Calculated properties

| formula | symmetry | system | theory | film refractive index at 365 nm | k_film(365 nm) |
|---|---|---|---|---|---|
| triclinic Co(SO4)F | P-1 | gap: own, wavelength: 365, period: 100, width: 30, height: 150 | r²SCAN+rVV10, with independent particles | 1.88 | 0.74 |
| monoclinic In2V2O7 | C2/m | gap: G0W0, wavelength: 365, period: 100, width: 30, height: 150 | r²SCAN+U with the gap of VASP's G0W0 from r²SCAN, with independent particles | 2.05 | 0.17 |